Computed values

MgAl3GeN5 (space group Pmn21) was studied in r2SCAN meta-GGA, where its unit-cell volume equals 872.8 Å³ and its number of atoms in the cell equals 80.
Within HSE06 hybrid DFT, CdAlSiN3 (space group P2_1, no. 4) is found to have a unit-cell volume of 135.5 Å³ and a number of atoms in the cell of 12.
YSc4Ga2N7 (space group Cm, no. 8) was studied in DFT (PBEsol), where its unit-cell volume (Z = 2) equals 318.0 Å³ and its volume per atom equals 11.36 Å³.
Cd2SnSe4 (space group Fmm2) was studied in HSE06 hybrid DFT, where its unit-cell volume equals 851.1 Å³ and its number of formula units Z equals 4.
PbS (space group Pnma, no. 62) was studied in r2SCAN+rVV10, where its unit-cell volume equals 209.6 Å³ and its number of atoms in the cell equals 8.
Zr9Sn3C8 (space group R-3m, no. 166) was studied in r2SCAN meta-GGA, where its unit-cell volume (hexagonal axes, Z = 9) equals 2756 Å³.
Pb2OICl (space group Cmme) was studied in r2SCAN+rVV10, where its unit-cell volume equals 538.2 Å³, its number of formula units Z equals 4 and its volume per atom equals 26.91 Å³.
Within DFT (PBEsol), ordered AlSb0.25As0.75 (space group P-43m, no. 215) is found to have a unit-cell volume of 195.5 Å³, a number of atoms in the cell of 8 and a volume per atom of 24.44 Å³.
Nb3W2Mo (space group P4/mmm, no. 123) was studied in N12, where its unit-cell volume (6 atoms) equals 99.15 Å³ and its volume per atom equals 16.53 Å³.
Within SevenNet-l3i5 (machine-learned potential), Ga4AlAs3PSb (space group Cm, no. 8) is found to have a unit-cell volume of 483.9 Å³ and a number of formula units Z of 2.
ScNiB4 (space group Pbam, no. 55) was studied in r2SCAN meta-GGA, where its unit-cell volume (Z = 4) equals 209.3 Å³.
Within DFT (PBE), CrFeCoSi (space group F-43m, no. 216) (remark: doubtful) is found to have a unit-cell volume (16 atoms) of 179.6 Å³.
U3(BO3)2Cl12 (space group R-3, no. 148) was studied in r2SCAN+rVV10, where its unit-cell volume (hexagonal axes) equals 1792 Å³, its number of atoms in the cell equals 69 and its volume per atom equals 25.97 Å³.
Within DFT (PBE), Ni (space group I4/mmm, no. 139) is found to have a unit-cell volume (2 atoms) of 21.75 Å³.
Within DFT-LDA, wolframite-type GaTaO4 (space group P2/c) is found to have a unit-cell volume of 124.7 Å³, a number of formula units Z of 2 and a volume per atom of 10.39 Å³.
Within r2SCAN meta-GGA, Zr2Mn5Sn3 (space group I4/mmm, no. 139) is found to have a unit-cell volume (20 atoms) of 377.4 Å³ and a volume per atom of 18.87 Å³.